First-principles data

## Ga2CoSc in Cmcm
r²SCAN results
reflectance at 450 nm: 49 %
reflectance at 550 nm: 49 %
reflectance at 633 nm: 51 %
reflectance at 650 nm: 52 %

## Co2LaPN in Cmcm
r²SCAN results
reflectance at 450 nm: 39 %
reflectance at 550 nm: 41 %
reflectance at 633 nm: 46 %
reflectance at 650 nm: 47 %

## Au2Sr2SbAs in P-6m2
r²SCAN+rVV10 results
reflectance at 450 nm: 46 %
reflectance at 550 nm: 50 %
reflectance at 633 nm: 47 %
reflectance at 650 nm: 46 %

## Bi2Cd in C2/m
r²SCAN+rVV10 results
reflectance at 450 nm: 75 %
reflectance at 550 nm: 76 %
reflectance at 633 nm: 78 %
reflectance at 650 nm: 78 %

## Zn12Pd5La2 in R-3m
r²SCAN results
reflectance at 450 nm: 52 %
reflectance at 550 nm: 60 %
reflectance at 633 nm: 66 %
reflectance at 650 nm: 67 %

## HgSnSe in P3m1
r²SCAN+rVV10 results
reflectance at 450 nm: 62 %
reflectance at 550 nm: 59 %
reflectance at 633 nm: 55 %
reflectance at 650 nm: 54 %

## Ir2FeV in P4/mmm
r²SCAN results
reflectance at 450 nm: 65 %
reflectance at 550 nm: 66 %
reflectance at 633 nm: 62 %
reflectance at 650 nm: 62 %

## LaMgZn in P-6m2
r²SCAN results
reflectance at 450 nm: 57 %
reflectance at 550 nm: 68 %
reflectance at 633 nm: 66 %
reflectance at 650 nm: 66 %

## GaMgLa in Pnma
r²SCAN results
reflectance at 450 nm: 64 %
reflectance at 550 nm: 62 %
reflectance at 633 nm: 60 %
reflectance at 650 nm: 60 %

## Rh3MgB in Pm-3m
r²SCAN results
reflectance at 450 nm: 58 %
reflectance at 550 nm: 62 %
reflectance at 633 nm: 59 %
reflectance at 650 nm: 57 %

## Ga4Au3AgY2 in P-4m2
r²SCAN results
reflectance at 450 nm: 46 %
reflectance at 550 nm: 55 %
reflectance at 633 nm: 58 %
reflectance at 650 nm: 60 %

## LaY4Rh5 in P4/mmm
r²SCAN results
reflectance at 450 nm: 39 %
reflectance at 550 nm: 41 %
reflectance at 633 nm: 54 %
reflectance at 650 nm: 55 %

## Pt3Ga in I4/mcm
r²SCAN results
reflectance at 450 nm: 62 %
reflectance at 550 nm: 61 %
reflectance at 633 nm: 59 %
reflectance at 650 nm: 58 %

## CoMnScP2 in I-4m2
r²SCAN results
reflectance at 450 nm: 42 %
reflectance at 550 nm: 43 %
reflectance at 633 nm: 42 %
reflectance at 650 nm: 41 %

## Sn3Li7 in P21/m
r²SCAN results
reflectance at 450 nm: 45 %
reflectance at 550 nm: 44 %
reflectance at 633 nm: 43 %
reflectance at 650 nm: 43 %

## L10 FePt in P4/mmm
r²SCAN results
reflectance at 450 nm: 59 %
reflectance at 550 nm: 61 %
reflectance at 633 nm: 57 %
reflectance at 650 nm: 56 %

## InY3Te2 in Immm
r²SCAN+rVV10 results
reflectance at 450 nm: 34 %
reflectance at 550 nm: 38 %
reflectance at 633 nm: 39 %
reflectance at 650 nm: 40 %

## Pd4CuIn3 in P4/mmm
r²SCAN results
reflectance at 450 nm: 44 %
reflectance at 550 nm: 57 %
reflectance at 633 nm: 69 %
reflectance at 650 nm: 71 %

## Ta2CTeS in P3m1
r²SCAN+rVV10 results
reflectance at 450 nm: 33 %
reflectance at 550 nm: 51 %
reflectance at 633 nm: 42 %
reflectance at 650 nm: 43 %

## Rh2V3Ta3 in Pmm2
r²SCAN results
reflectance at 450 nm: 62 %
reflectance at 550 nm: 70 %
reflectance at 633 nm: 68 %
reflectance at 650 nm: 68 %

## Zr2HfC2 in C2/c
r²SCAN results
reflectance at 450 nm: 37 %
reflectance at 550 nm: 45 %
reflectance at 633 nm: 47 %
reflectance at 650 nm: 46 %

## ZnPt6Ba2Ge in C2/m
r²SCAN results
reflectance at 450 nm: 52 %
reflectance at 550 nm: 52 %
reflectance at 633 nm: 50 %
reflectance at 650 nm: 49 %

## HoCo3Cu2 in P6/mmm
r²SCAN results
reflectance at 450 nm: 55 %
reflectance at 550 nm: 57 %
reflectance at 633 nm: 58 %
reflectance at 650 nm: 57 %

## Ga5Zn4Mg2 in Immm
r²SCAN results
reflectance at 450 nm: 84 %
reflectance at 550 nm: 83 %
reflectance at 633 nm: 84 %
reflectance at 650 nm: 84 %